r²SCAN predicts that BaPd5Al2 [Immm] has a ⟨q<sub>Bader</sub>⟩(Ba) of 1.26 e, a ⟨q<sub>Bader</sub>⟩(Pd) of -0.97 e and a ⟨q<sub>Bader</sub>⟩(Al) of 1.80 e.

HSE06 gives triclinic RbMnRu<sub>2</sub>O<sub>8</sub> [#2] a calculated band-gap energy of 1.81 eV.

r2SCAN+rVV10 with HSE06 band edges predicts that a Te substitutional on As (TeAs) in monoclinic BaAs<sub>2</sub> [#7] (Wyck. 2a, frac. coords. 0.9 0.35 0.71) has an emission linewidth at room temperature for hole capture by the 0 charge state of 0.27 eV.

r²SCAN predicts that a (1 0 0)-oriented cubic LiCuSe surface [#216] has a surface energy per unit area of 0.38 J m-2.

the study of a defect in HSE06 (with r2SCAN+rVV10's lattice and size correction) predicts that Zn at an interstitial site (Zn<sub>i</sub>) in monoclinic ordered CuIn<sub>0.5</sub>Ga<sub>0.5</sub>TeSe [#5] has a HSE06 donor ionization energy of 0.37 eV and a distance of the deepest charge transition level from the closer band edge, calculated with HSE06 of 0.37 eV.

r2SCAN+rVV10 gives tetragonal La<sub>2</sub>SnSb<sub>2</sub>Te<sub>2</sub>Se [#129] an atomic volume of 30.0 Å3/atom.

r2SCAN+rVV10 gives amorphous Si-Al-Zr-Y-O-N (cation ratio Si:Al:Zr:Y = 70:13:9:8, N/(N+O) = 0.38) (remark: a learned potential made the glass) a dielectric constant (electronic part) of 3.37 and a static dielectric constant (electronic + ionic) of 9.34.

r2SCAN+rVV10 predicts that trigonal Cs<sub>3</sub>IBr<sub>2</sub> [#164] has an absolute value of eQV_zz/h at the bromine nucleus of 3.94 MHz and a highest nuclear quadrupole resonance frequency of bromine of 1.97 MHz.

r²SCAN predicts that tetragonal Cs<sub>3</sub>Li<sub>2</sub>GaMo<sub>4</sub>O<sub>16</sub> [#122] has a ⟨q<sub>Bader</sub>⟩(Cs) of 0.91 e, a ⟨q<sub>Bader</sub>⟩(Li) of 0.90 e, a ⟨q<sub>Bader</sub>⟩(Ga) of 2.00 e, a ⟨q<sub>Bader</sub>⟩(Mo) of 2.70 e and a ⟨q<sub>Bader</sub>⟩(O) of -1.08 e.

r2SCAN+rVV10 predicts that monoclinic Ba<sub>2</sub>CaSb<sub>2</sub> [#14] has a V<sub>zz</sub>(Ca) of 1.27 ×10²¹ V/m², an EFG asymmetry (Ca) of 0.16, an absolute value of eQV_zz/h at the calcium nucleus of 1.26 MHz and a highest nuclear quadrupole resonance frequency of calcium of 0.269 MHz.

GGA-PBEsol predicts that monoclinic Ba<sub>4</sub>Tl<sub>3</sub>InP<sub>4</sub> [#8] has a shear sound speed (polycrystalline) of 1.868 km/s and a Debye temperature from elastic constants of 197.3 K.

mBEEF gives tetragonal Hf<sub>2</sub>GaSb<sub>3</sub> [#115] (lattice fixed to that of Hf<sub>2</sub>SnSb<sub>3</sub>) a density of electronic states g(E) within roughly 0.2 eV on either side of the Fermi level of 0.438 states/eV per atom.

r²SCAN gives orthorhombic ScZnIn<sub>2</sub> [#40] a DOS at the Fermi level of 0.31 per eV per atom.

r²SCAN predicts that tetragonal TaTi<sub>2</sub>Mo<sub>5</sub> [#139] has a density of electronic states g(E) within roughly 0.2 eV on either side of the Fermi level of 1.073 states/eV per atom.

HSE06 gives MgZnSi2Sb3P [P1] an effective mass of electrons of 0.18 m_0.

HSE06 with spin–orbit coupling predicts that a Si<sub>0.15625</sub>Ge<sub>0.75</sub>Sn<sub>0.09375</sub>/Ge heterostructure (substrate: Si<sub>0.875</sub>Sn<sub>0.125</sub>(110)) has a CBM of the second layer relative to the first layer of 0.0750 eV, a VBM of the first layer relative to the second layer of 0.0701 eV, a calculated energy gap of the first layer of 0.457 eV and a calculated energy gap of the second layer of 0.602 eV.

r²SCAN predicts that tetragonal Li<sub>6</sub>WN<sub>4</sub> (lithium nitridotungstate) [#137] has a mean Bader basin volume V<sub>Bader</sub> of Li of 3.1 Å3, a mean Bader basin volume V<sub>Bader</sub> of W of 12.7 Å3 and a mean Bader basin volume V<sub>Bader</sub> of N of 19.2 Å3.

r²SCAN predicts that trigonal LaDyO<sub>3</sub> (lanthanum dysprosium oxide) [#156] (remark: 4f moments left out) has a total magnetic moment per atom of 0.00 μB/atom.

r²SCAN predicts that orthorhombic VRhPt [#63] has an imaginary part of the interband dielectric function at 3 eV of 27 and an imaginary part of the interband dielectric function at 5 eV of 8.1.

r²SCAN predicts that TiMnRhAl [I-4m2] has a mean Bader basin volume V<sub>Bader</sub> of Ti of 9.9 Å3, a mean Bader basin volume V<sub>Bader</sub> of Mn of 14.4 Å3, a mean Bader basin volume V<sub>Bader</sub> of Rh of 24.0 Å3 and a mean Bader basin volume V<sub>Bader</sub> of Al of 9.0 Å3.

r²SCAN predicts that BiZr2O2 [I4/mmm] has a calculated band gap in the presence of spin-orbit coupling of 0.00 eV.

HSE06 predicts that a (11-20)-oriented rhombohedral RbAmO<sub>2</sub>F<sub>2</sub> surface [#166] (t<sub>film</sub> = 4.2 Å) has a surface electron affinity (EA) of 2.52 eV.

r²SCAN gives orthorhombic Na<sub>2</sub>YReN<sub>4</sub> [#24] a number of electrons in occupied 4d states per Y atom of 1.4, an Y 4d-band center vs. VBM (occupied states) of -2.43 eV, a number of electrons in occupied 5d states per Re atom of 4.2, a Re 5d-band center vs. VBM (occupied states) of -4.16 eV, a number of electrons in occupied 2p states per N atom of 4.1 and a N 2p-band center vs. VBM (occupied states) of -2.15 eV.

r2SCAN+rVV10 predicts that monoclinic TeS<sub>2</sub> (tellurium disulfide) [#5] has a second-order elastic constant C<sub>46</sub> of -9.4 GPa.

r2SCAN+rVV10 predicts that Pa-3 PdSb2(100) on P-62m TaN(11-20) has a shortest interatomic distance across the interface of 2.10 Å.

r2SCAN+rVV10 with HSE06 band edges gives C2/m Ga4GeO8(20-1) on P63/mmc BaAgP(0001) a VBM of the film relative to the substrate of -4.95 eV and a CBM of the film relative to the substrate of -1.44 eV.

r²SCAN predicts that tetragonal Y<sub>3</sub>MgAg<sub>4</sub> [#123] has a CIELAB lightness of 70, an a* value of 7, a yellowness (b*) of -2 and a C*<sub>ab</sub> of 7.

r²SCAN predicts that tetragonal Nb<sub>5</sub>Rh<sub>4</sub>Pt [#123] has a DOS at the Fermi level of 0.80 per eV per atom.

HSE06 predicts that the Al 2p3/2 core level of YAlO3 [Pnma] has a binding energy below the valence band edge of 70.72 eV.

r²SCAN gives rhombohedral Pr<sub>3</sub>Ir<sub>7</sub>Ga<sub>2</sub> [#166] an elastic shear modulus of 84 GPa and a Young's modulus E of 219 GPa.

r2SCAN+U gives rhombohedral Ag<sub>6</sub>NpCl<sub>12</sub> [#148] a formation energy per atom of -0.97 eV atom⁻¹.

r²SCAN predicts that orthorhombic LaBS<sub>3</sub> [#33] (temperature: 300 K) has an upper cut-off frequency enclosing 50% of the integrated spectral thermal conductivity κ(ω) for 100 nm grains of 46 cm⁻¹ and an upper cut-off frequency enclosing 90% of the integrated spectral thermal conductivity κ(ω) for 100 nm grains of 117 cm⁻¹.